First-principles data

When hole carriers in Bi2 S3 Sb2 (R-3m) is calculated with r2SCAN+SOC (remark: The undoped crystal's own electrons and holes change the coefficient by 10 μV/K or more up to 10¹⁸ per cm³ at 300 K, up to 10²⁰ at 600 K and up to 10²⁰ at 900 K, and the second set's often at heavier doping and lower temperature too. Those values, of which some even have their sign reversed, hang on the gap, and on giving electrons and holes the same relaxation time. r2SCAN usually makes a gap too narrow. HSE06 gives these bands a gap of 0.20 eV), the Seebeck coefficient at 300 K and a carrier concentration of 1e+18 cm⁻³ is 268 μV/K, the Seebeck coefficient at 300 K and a carrier concentration of 1e+19 cm⁻³ is 244 μV/K, the Seebeck coefficient at 300 K and a carrier concentration of 1e+20 cm⁻³ is 107 μV/K and the Seebeck coefficient at 300 K and a carrier concentration of 1e+21 cm⁻³ is 22 μV/K.

We ran r2SCAN+rVV10 on Pm-3m YMg(100) on I-42d ZnSnAs2(100) (remark: this method failed a lab check: work of separation) and found that its ideal work of separation (W_sep) is 2.91 J m⁻².

When intermetallic V₄W₃Mo (Pmmm) is calculated with r2SCAN, the ħω_p (intraband, unscreened) is 7.34 eV, the smallest eigenvalue of the unscreened plasma frequency tensor is 6.87 eV, the lowest plasmon frequency is 11.95 eV, the opaque-surface solar absorptance α_sol is 35 %, the daylight transmittance of a 10 nm film is 17 % and the spectral width of the hyperbolic regime is 0.00 eV.

When MoSi2N4 on HfNI is calculated with r2SCAN+rVV10, the binding energy per unit area is 18.03 meV Å⁻², the interlayer separation is 3.518 Å and the potential step due to the interface dipole is -0.073 eV.

We ran r2SCAN on C1 N3 Ti4 (Pm-3m) and found that its free-carrier plasma frequency is 6.5 eV, its RMS Fermi speed is 0.66 ×10⁶ m/s, its spin-summed density of states at the Fermi energy is 0.36 per eV per atom, its electron–phonon coupling constant λ is 0.58, its λtr is 0.79 and its λtr-weighted median phonon energy is 31 meV.

When Mg at an interstitial site in amorphous La₁₈.₁₈Si₁₈.₁₈O₆₃.₆₄ (mean value for the sites sampled) is calculated with r2SCAN (remark: the same calculation in HSE06 failed its lab check; a learned potential made the glass), the (2+/+) defect level above the top of the valence band is 3.91 eV, the (+/0) defect level above the top of the valence band is 3.74 eV and the (2+/0) defect level above the top of the valence band is 3.83 eV.

We ran r2SCAN on SrCu2Al2 (I4/mmm) and found that its mean atoms-in-molecules (AIM) charge on Sr is 1.35 e, its mean atoms-in-molecules (AIM) charge on Cu is -1.66 e and its mean atoms-in-molecules (AIM) charge on Al is 0.98 e.

We ran r2SCAN on intermetallic FeBe₃ (Pm-3m) and found that its mean atomic volume is 9 Å^3/atom.

We ran HSE06 on the tetragonal CuInS₂(101)/tetragonal ZnGeP₂(101) heterointerface, fit 2 (remark: this method missed its lab check) and found that its barrier height for holes going from the film to the substrate is -0.29 eV and its barrier height for electrons going from the substrate to the film is -0.97 eV.

When the strontium platinum arsenide Sr₃Pt₄As₄ (Immm) is calculated with r2SCAN, the mean atomic volume is 22 Å^3/atom.

We ran r2SCAN on intermetallic Mg₃Pd₄Ga₂ (P-3m1) (-1.2% (0001) biaxial strain) and found that its mean atomic volume is 15 Å^3/atom.

We ran r2SCAN+rVV10 on Fdd2 Ba3P4(100) on P63/mmc Sc2O2S(0001) and found that its shortest film–substrate distance is 2.40 Å.